With r2SCAN+rVV10, we obtain for Ag2MgBr4 in I-42m an electron effective mass of 0.32 m_e.